{"formula": "CrMnOsAl", "sg": "F-43m, #216", "xc": "DFT (r2SCAN)", "volume of the conventional unit cell (16 atoms) [Å³]": 218.1}
{"formula": "CsRb2KF4", "sg": "Imm2", "xc": "PBE0", "volume of the conventional unit cell [Å³]": 388.9, "number of atoms in the cell": 16}
{"formula": "InGa3S4", "sg": "P21/m, #11", "xc": "r2SCAN+rVV10", "volume of the conventional unit cell [Å³]": 721.6, "number of formula units Z": 4, "volume per atom [Å³]": 22.55}
{"formula": "Ra2MgCl6", "sg": "P21/c, #14", "xc": "r2SCAN+rVV10", "volume of the conventional unit cell (Z = 2) [Å³]": 482.0}
{"formula": "Mn2SiO4", "sg": "Pnma, #62", "xc": "PBE0", "volume of the conventional unit cell [Å³]": 324.8, "number of atoms in the cell": 28}
{"formula": "Hf6NiPt", "sg": "Pm-3, #200", "xc": "DFT-PBEsol", "volume of the conventional unit cell (8 atoms) [Å³]": 149.5}
{"formula": "Mg3SbAs", "sg": "Cmmm, #65", "xc": "r2SCAN+rVV10", "volume of the conventional unit cell [Å³]": 513.6, "number of formula units Z": 4, "volume per atom [Å³]": 25.68}
{"formula": "Ca2HgBr6", "sg": "R-3", "xc": "rev-vdW-DF2", "volume of the conventional unit cell (hexagonal axes, 27 atoms) [Å³]": 847.8}
{"formula": "HfIn2Pt2", "sg": "C2/m, #12", "xc": "hybrid DFT (HSE06)", "volume of the conventional unit cell (10 atoms) [Å³]": 201.2}
{"formula": "HfCrB4", "sg": "Cmmm, #65", "xc": "DFT-PBEsol", "volume of the conventional unit cell [Å³]": 209.0, "number of atoms in the cell": 24}
{"formula": "NaVCl3", "sg": "P312, #149", "xc": "r2SCAN+U", "volume of the conventional unit cell (Z = 2) [Å³]": 225.0, "volume per atom [Å³]": 22.50}
{"formula": "V3Pt2", "sg": "Fmmm, #69", "xc": "DFT-PBEsol", "volume of the conventional unit cell (Z = 4) [Å³]": 274.8}